First-principles data

[DFT (r2SCAN)] rhombohedral Cu3Mg2SbO6 [#167]: volume of the conventional unit cell (hexagonal axes, 72 atoms) = 852.5 Å³
[r2SCAN+D3(BJ)-ATM] monoclinic Cs4AuHCl2 [#10]: volume of the conventional unit cell = 332.4 Å³, number of atoms in the cell = 8
[SevenNet-l3i5 (machine-learned potential)] monoclinic In3GaSbPAs2 [#8]: volume of the conventional unit cell = 463.2 Å³, number of formula units Z = 2, volume per atom = 28.95 Å³
[BLYP] orthorhombic copper indium fluoride (CuInF4) [#65]: volume of the conventional unit cell = 180.5 Å³, number of atoms in the cell = 12
[DFT (LDA)] orthorhombic AlB5As6 [#38]: volume of the conventional unit cell = 448.1 Å³, number of atoms in the cell = 24
[DFT (r2SCAN)] trigonal cesium lithium aluminum fluoride (Cs2LiAlF6) [#164]: volume of the conventional unit cell = 165.0 Å³, number of formula units Z = 1
[DFT-PBEsol] tetragonal calcium hydride (CaH2) [#136]: volume of the conventional unit cell = 91.18 Å³, number of atoms in the cell = 6
[DFT (LDA)] tetragonal V-Ni-Bi compound VNi6Bi [#123]: volume of the conventional unit cell = 94.49 Å³, number of formula units Z = 1
[r2SCAN-L] tetragonal zinc copper gallium arsenide (Zn4CuGaAs) [#123]: volume of the conventional unit cell = 113.5 Å³, number of formula units Z = 1
[DFT (r2SCAN)] orthorhombic Ti-Pt compound Ti5Pt [#65]: volume of the conventional unit cell = 198.7 Å³, number of atoms in the cell = 12
[hybrid DFT (HSE06)] tetragonal AgBSe2 [#122]: volume of the conventional unit cell (16 atoms) = 305.2 Å³
[DFT (r2SCAN)] hexagonal Nb-Fe-Ga compound NbFe6Ga6 [#191]: volume of the conventional unit cell = 177.5 Å³, number of atoms in the cell = 13, volume per atom = 13.65 Å³